Calculated properties

CdZnO2 (Pna21) | HSE06 with spin–orbit coupling | undoped electrical conductivity over relaxation time at 900 K: 0.00041 ×10¹⁸ per Ω m s
Bi3AsS3 (P21/m) | HSE06 with spin–orbit coupling | ratio of electrical conductivity to relaxation time along the highest-conductivity axis at 300 K without doping: 1.3 ×10¹⁸ per Ω m s | ratio of electrical conductivity to relaxation time along the highest-conductivity axis at 600 K without doping: 5.3 ×10¹⁸ per Ω m s | ratio of electrical conductivity to relaxation time along the highest-conductivity axis at 900 K without doping: 11 ×10¹⁸ per Ω m s | σ2/τ (undoped, 300 K): 0.76 ×10¹⁸ per Ω m s | σ2/τ (undoped, 600 K): 3.1 ×10¹⁸ per Ω m s | σ2/τ (undoped, 900 K): 6.5 ×10¹⁸ per Ω m s
SrAg₂SiSe₄ (I222) | r²SCAN with spin–orbit coupling (remark: The undoped crystal's own electrons and holes change the coefficient by 10 μV/K or more up to 10¹⁸ per cm³ at 900 K, and the second set's often at heavier doping and lower temperature too. Those values hang on the gap, and on giving electrons and holes the same relaxation time. r2SCAN usually makes a gap too narrow. HSE06 gives these bands a gap of 0.97 eV) | relaxation-time-normalized electrical conductivity of the undoped crystal parallel to the c axis at 300 K: 1.4e-05 ×10¹⁸ per Ω m s | relaxation-time-normalized electrical conductivity of the undoped crystal parallel to the c axis at 600 K: 0.0072 ×10¹⁸ per Ω m s | relaxation-time-normalized electrical conductivity of the undoped crystal parallel to the c axis at 900 K: 0.073 ×10¹⁸ per Ω m s
AuInSnSe₃ (Cmcm) | r²SCAN with spin–orbit coupling (remark: The undoped crystal's own electrons and holes change the coefficient by 10 μV/K or more up to 10¹⁹ per cm³ at 600 K and up to 10¹⁹ at 900 K, and the second set's often at heavier doping and lower temperature too. Those values hang on the gap, and on giving electrons and holes the same relaxation time. r2SCAN usually makes a gap too narrow. HSE06 gives these bands a gap of 0.63 eV) | undoped electrical conductivity over relaxation time at 300 K: 0.0025 ×10¹⁸ per Ω m s | undoped electrical conductivity over relaxation time at 600 K: 0.21 ×10¹⁸ per Ω m s | undoped electrical conductivity over relaxation time at 900 K: 1.2 ×10¹⁸ per Ω m s
CaSnSeS (Pmm2) | HSE06 with spin–orbit coupling | σa/τ (undoped, 300 K): 0.051 ×10¹⁸ per Ω m s | σa/τ (undoped, 600 K): 0.46 ×10¹⁸ per Ω m s | σa/τ (undoped, 900 K): 1.3 ×10¹⁸ per Ω m s | b-axis electrical conductivity per relaxation time σ/τ of the undoped material at 300 K: 0.068 ×10¹⁸ per Ω m s | b-axis electrical conductivity per relaxation time σ/τ of the undoped material at 600 K: 0.63 ×10¹⁸ per Ω m s | b-axis electrical conductivity per relaxation time σ/τ of the undoped material at 900 K: 1.8 ×10¹⁸ per Ω m s
SrCd₂Sb₂ (P3̄m1) | HSE06 with spin–orbit coupling | undoped electrical conductivity over relaxation time at 300 K: 0.00053 ×10¹⁸ per Ω m s | undoped electrical conductivity over relaxation time at 600 K: 0.076 ×10¹⁸ per Ω m s | undoped electrical conductivity over relaxation time at 900 K: 0.53 ×10¹⁸ per Ω m s
HgZn₂Se₃ (Cc) | HSE06 with spin–orbit coupling | ratio of electrical conductivity to relaxation time along the highest-conductivity axis at 900 K without doping: 0.0014 ×10¹⁸ per Ω m s | σ2/τ (undoped, 900 K): 0.0013 ×10¹⁸ per Ω m s | undoped σ/τ along the least conducting axis at 900 K: 0.0013 ×10¹⁸ per Ω m s
CdGa₄As₄Se (R3m) | HSE06 with spin–orbit coupling | σa/τ (undoped, 600 K): 0.00011 ×10¹⁸ per Ω m s | σa/τ (undoped, 900 K): 0.0062 ×10¹⁸ per Ω m s | relaxation-time-normalized electrical conductivity of the undoped crystal parallel to the c axis at 600 K: 8.9e-05 ×10¹⁸ per Ω m s | relaxation-time-normalized electrical conductivity of the undoped crystal parallel to the c axis at 900 K: 0.0049 ×10¹⁸ per Ω m s